crystal, space group, theory, remark, result
Ag2CoF5, Pbam, r2SCAN+U+rVV10, -, unit cell volume (Z = 2) 192.8 Å³
Sr₃Rh(CN)₃, P6₃/m, DFT (r2SCAN), -, volume of the unit cell (Z = 2) 370.8 Å³
InGa5P3As3, P3m1, DFT-PBEsol, -, unit-cell volume (Z = 1) 266.3 Å³; volume per atom 22.19 Å³
AgCoTiS₄, Imma, DFT (r2SCAN), -, volume of the conventional unit cell (28 atoms) 507.4 Å³
GeHf₂SiSb₂, P4̄m2, optB86b-vdW, -, volume of the conventional unit cell (6 atoms) 122.1 Å³
SiF4, I-43m, PET-OMat-S+D3(BJ) (machine-learned potential), -, unit cell volume 158.7 Å³; number of atoms in the cell 10
Ba₃Bi₂RuO₉, P3̄c1, DFT (r2SCAN), -, unit cell volume (Z = 2) 470.7 Å³
zircon-type yttrium vanadate, -, DFT-PBEsol, -, cell volume 315.6 Å³; number of formula units Z 4; volume per atom 13.15 Å³
DyCo₃B₂, P6/mmm, DFT (r2SCAN), -, unit cell volume (Z = 1) 63.90 Å³
Ti₃InB₄, Pmmm, MACE-MPA-0 (machine-learned potential), -, volume of the conventional unit cell (Z = 1) 87.90 Å³
Ru4CuPtAl6, C2/m, DFT (r2SCAN), -, volume of the unit cell (24 atoms) 319.0 Å³
Ca2PdPt5Al4, Cmmm, DFT-PBEsol, -, volume of the unit cell 418.0 Å³; number of formula units Z 2
LaCuPb, P6₃mc, DFT (r2SCAN), -, conventional cell volume 152.5 Å³; number of formula units Z 2
zinc chromite (ZnCr₂O₄), I4₁/amd, rigid-ion Morse (force field), doubtful, volume of the conventional unit cell 292.3 Å³; number of atoms in the cell 28
K₂NaWF₆, Fm3̄m, PET-OMat-S (machine-learned potential), -, unit-cell volume 665.7 Å³; number of atoms in the cell 40
B4 magnesia, -, PET-OMAD-S (machine-learned potential), -, volume of the conventional unit cell 47.59 Å³; number of atoms in the cell 4
TaMoN2, P3m1, PET-OMAD-S (machine-learned potential), -, cell volume V 97.90 Å³; number of formula units Z 2
Zr₃Pd₅, P4/mmm, DFT-PBEsol, -, cell volume V (Z = 1) 137.1 Å³
Hf₄CO₃, Pm3̄m, SevenNet-l3i5 (machine-learned potential), -, unit cell volume 96.58 Å³; number of atoms in the cell 8; volume per atom 12.07 Å³
NbMoN, P4/nmm, DFT (r2SCAN), -, unit cell volume (Z = 2) 74.46 Å³
zirconium trisulphide (ZrS₃), P2₁/m, SevenNet-0+D3(BJ) (machine-learned potential), -, unit cell volume (Z = 2) 160.1 Å³
Mn₂PtI₈, C2/m, r2SCAN+U+rVV10, -, cell volume (Z = 2) 827.0 Å³
carborundum (SiC), P4₁22, DFT-PBEsol, -, unit cell volume 87.24 Å³; number of formula units Z 4; volume per atom 10.90 Å³
CaMg₂F₆, P3̄1m, DFT (r2SCAN), -, unit cell volume 112.2 Å³; number of formula units Z 1